Simulation summary

[r2SCAN meta-GGA] Nb8 O21 Pb1 [P2/c]: unit cell volume = 744.6 Å³, number of atoms in the cell = 60
[r2SCAN meta-GGA] B5 Ca2 Ir3 Pt6 [P3m1]: volume of the conventional unit cell = 236.3 Å³, number of formula units Z = 1
[MACE-MPA-0 (machine-learned potential)] Al1 Cu1 Nb1 Ni1 [F-43m]: unit-cell volume (Z = 4) = 220.4 Å³
[r2SCAN meta-GGA] HgTe [F-43m]: cell volume (8 atoms) = 284.6 Å³
[r2SCAN+D3(BJ)] HfSeHI [Cm]: unit-cell volume = 163.9 Å³, number of formula units Z = 2
[DFT-LDA] MgCd3Te4 [P3m1]: unit cell volume = 263.9 Å³, number of formula units Z = 1
[r2SCAN meta-GGA] Ca1 Rh4 Y1 [F-43m]: volume of the conventional unit cell (Z = 4) = 421.2 Å³
[SevenNet-l3i5 (machine-learned potential)] Ru3CoPtNi [P4mm]: unit-cell volume (6 atoms) = 80.22 Å³